r²SCAN gives trigonal bismuth manganese oxide (Bi2MnO6) (space group P312) a net moment per formula unit of 0.00 μB.

r²SCAN gives hexagonal HgPbBi intermetallic (space group P-6m2) a magnetic moment of 0.00 μB per formula unit.

r²SCAN predicts that Li2InSi (space group F-43m) has a total spin moment of 0.00 μB/formula unit.

r²SCANh predicts that cubic Sr3NaGeSe3 (space group I-43m) has a total magnetic moment of 0.00 μB per formula unit.